DFT results

compound & symmetry & theory & magnetic polarization J [T] & spin polarization at the Fermi level [%] \\
\hline
Au1 Co1 Fe2 N1 & P4/mmm & r²SCAN & 1.45 & -80 \\
Cu3 Ga1 Zr4 & Pmm2 & r²SCAN & 0.035 & 1 \\